Compound; Space group; Method; Result
ordered Ba₀.₅Sr₁.₅AlNbO₆; I4mm; DFT (r2SCAN); "volume of the conventional unit cell 490.0 Å³; number of atoms in the cell 40"
YRhAl; Pnma; DFT (r2SCAN); "volume of the conventional unit cell (Z = 4) 228.8 Å³; volume per atom 19.07 Å³"
MgZn2SeTe2; P3m1; DFT-PBEsol; volume of the conventional unit cell (6 atoms) 165.6 Å³
ordered HfGe₀.₅Si₀.₅O₄; Cmm2; DFT-PBEsol; volume of the conventional unit cell (24 atoms) 250.4 Å³
CsPN₂; C2/c; hybrid DFT (HSE06); volume of the conventional unit cell (Z = 4) 321.9 Å³
Cr₃Ir; Pm-3n; hybrid DFT (HSE06); volume of the conventional unit cell (Z = 2) 96.58 Å³
Zn2InGa3O8; Cm; MACE-MPA-0+D3(BJ) (machine-learned potential); "volume of the conventional unit cell 319.7 Å³; number of formula units Z 2; volume per atom 11.42 Å³"
(ClF₂)(PF₆); C2/c; r²SCAN+rVV10; volume of the conventional unit cell (Z = 4) 518.0 Å³
Y2CS; P63/mmc; DFT (r2SCAN); "volume of the conventional unit cell (8 atoms) 153.8 Å³; volume per atom 19.22 Å³"
CdHg₂S₂Se; R3m; PET-OMAD-S (machine-learned potential); "volume of the conventional unit cell (hexagonal axes) 472.0 Å³; number of formula units Z 3"
TaGe; P63/mmc; MACE-MPA-0 (machine-learned potential); volume of the conventional unit cell (Z = 2) 87.25 Å³
Ti2MoGeSi5; C2; DFT (LDA); volume of the conventional unit cell (Z = 2) 245.9 Å³
Ca16Sn15AsO48; P-1; DFT (r2SCAN); "volume of the conventional unit cell 985.6 Å³; number of formula units Z 1"
stannite Cu2ZnGeSe4; I-42m; GAM; "volume of the conventional unit cell (16 atoms) 384.1 Å³; volume per atom 24.01 Å³"
zincblende HgS; -; DFT-PBEsol; volume of the conventional unit cell (Z = 4) 204.2 Å³
Ca3Cu4Al2; C2/m; DFT (r2SCAN); volume of the conventional unit cell (18 atoms) 364.1 Å³
LaRuFe₂O₆; R3; PET-OMat-S (machine-learned potential); "volume of the conventional unit cell (hexagonal axes) 360.3 Å³; number of atoms in the cell 30; volume per atom 12.01 Å³"
Sc₄MgRh₂Cu; R-3m; DFT (r2SCAN); "volume of the conventional unit cell (hexagonal axes, Z = 3) 428.4 Å³; volume per atom 17.85 Å³"
RhCu4Al5; C2/m; MACE-MPA-0 (machine-learned potential); "volume of the conventional unit cell (20 atoms) 284.4 Å³; volume per atom 14.22 Å³"
anti-K2NiF4-type Ca₄Sb₂O; -; DFT (r2SCAN); volume of the conventional unit cell (Z = 2) 357.4 Å³
AuBiTe; C2/c; HSE12; "volume of the conventional unit cell 709.2 Å³; number of formula units Z 8"
Al₃N₂P; I-4m2; hybrid DFT (HSE06); volume of the conventional unit cell (12 atoms) 157.5 Å³
AgInSiTe₄; I-4; DFT-PBEsol; volume of the conventional unit cell (14 atoms) 430.0 Å³
V2Be3Zn; P63/mmc; DFT (r2SCAN); volume of the conventional unit cell (Z = 2) 126.8 Å³
Rb₃Fe₂Cl₉; P-3m1; r²SCAN+U; "volume of the conventional unit cell 369.5 Å³; number of atoms in the cell 14"
ordered SrMo₀.₅W₀.₅O₃; C2/m; DFT (r2SCAN); "volume of the conventional unit cell 253.6 Å³; number of atoms in the cell 20"
CsNaSrSi₄; P2₁3; DFT (r2SCAN); "volume of the conventional unit cell 829.1 Å³; number of formula units Z 4"
WMoIrB₂; Imm2; r²SCAN+rVV10; "volume of the conventional unit cell 112.2 Å³; number of formula units Z 2; volume per atom 11.22 Å³"
Ge₂Sb₂SeTe₄; Cm; DFT-PBE; volume of the conventional unit cell (Z = 2) 566.1 Å³
Ti₂Nb₂MoNi; P4mm; SOGGA; "volume of the conventional unit cell 91.82 Å³; number of formula units Z 1"
Mg₃HfTa₆O₂₀; Cmmm; hybrid DFT (HSE06); volume of the conventional unit cell (60 atoms) 690.6 Å³
Sr; Fm-3m; BEEF-vdW; "volume of the conventional unit cell 222.5 Å³; number of atoms in the cell 4"